Simulation summary

| Crystal | Symmetry | Case | Functional | Result | experimental value |
|---|---|---|---|---|---|
| B2 InPd | - | - | PBE | mean density of states in a window of roughly ±0.2 eV centred on E_F 0.345 states/eV per atom; mean Fermi speed 10.53 10⁵ m/s | - |
| Ge2NiPd | Pmn21, #31 | - | LDA (VWN) | mean density of states in a window of roughly ±0.2 eV centred on E_F 0.310 states/eV per atom | - |
| α-Al | - | - | LDA | mean density of states in a window of roughly ±0.2 eV centred on E_F 0.386 states/eV per atom; mean Fermi speed 15.01 10⁵ m/s | - |
| AgCuRhRu | F-43m, #216 | same cell size and shape as RuRhAgAl | LDA | mean density of states in a window of roughly ±0.2 eV centred on E_F 1.712 states/eV per atom; mean Fermi speed 2.116 10⁵ m/s; maximum atom-resolved spin moment 0.000 Bohr magnetons | - |
| Pd2SnTi | Fm-3m, #225 | same cell size and shape as TiNi2Sn | r2SCAN | mean density of states in a window of roughly ±0.2 eV centred on E_F 0.519 states/eV per atom; mean Fermi speed 3.917 10⁵ m/s | - |
| CoHfNiSi2 (1 0 0) surface | I-4m2, #119 | t_film = 5.5 Å | PBEsol | mean density of states in a window of roughly ±0.2 eV centred on E_F 0.932 states/eV per atom; spin polarisation near the Fermi level -8.02 %; maximum atom-resolved spin moment 0.277 Bohr magnetons | - |
| CGe2Si | P-4m2, #115 | - | LDA | mean density of states in a window of roughly ±0.2 eV centred on E_F 0.067 states/eV per atom | - |
| Cu2ZnZr | Fm-3m, #225 | - | PBEsol | mean density of states in a window of roughly ±0.2 eV centred on E_F 0.326 states/eV per atom; mean Fermi speed 5.563 10⁵ m/s; modulus of rigidity (Hill average) 46.25 GPa; Young's modulus (Voigt–Reuss–Hill average) 124.8 GPa; second-order elastic constant C11 176.1 GPa; second-order elastic constant C12 119.8 GPa | - |
| hexagonal CW | P-6m2, #187 | - | LDA | mean density of states in a window of roughly ±0.2 eV centred on E_F 0.147 states/eV per atom | - |
| Tl | P63/mmc | - | PBEsol | mean density of states in a window of roughly ±0.2 eV centred on E_F 0.407 states/eV per atom; mean Fermi speed 11.69 10⁵ m/s; modulus of rigidity (Hill average) 6.28 GPa; Young's modulus (Voigt–Reuss–Hill average) 17.82 GPa; second-order elastic constant C11 40.47 GPa; second-order elastic constant C12 34.99 GPa | shear modulus = 2.8 GPa (hexagonal), Young's modulus = 8 GPa (298 K), C11 = 40.8 GPa (single crystal, 300 K), C12 = 36.6 GPa (hexagonal, single crystal, 298 K) |
| CuIrW2 | Pmm2, #25 | same cell size and shape as W2IrPt | RPBE | mean density of states in a window of roughly ±0.2 eV centred on E_F 0.668 states/eV per atom; mean Fermi speed 3.906 10⁵ m/s | - |
| AlPt | - | (001)-oriented film, approx. thickness 7 Å, Ge instead of the outermost Al | LDA | mean density of states in a window of roughly ±0.2 eV centred on E_F 0.383 states/eV per atom | - |